Calculated properties

Within Stillinger-Weber (force field), ordered Cd0.75Hg0.25Te in No. 160 (+2.25% strain applied along the [1-100] axis) is found to have a minimum optical phonon frequency ω_min at the Γ point (imaginary modes negative) of 31.26 cm⁻¹. Within r2SCAN+U, Mn2La2SrO7 in No. 107 is found to have a K0 of 155 GPa.